First-principles data

Within PET-OMAD-S (machine-learned potential), C54 Al2Ru is found to have a volume of the conventional unit cell of 328.5 Å³ and a number of formula units Z of 8.
Within GGA-PBEsol, V2B3 [Cmcm] is found to have a unit cell volume (Z = 4) of 162.6 Å³.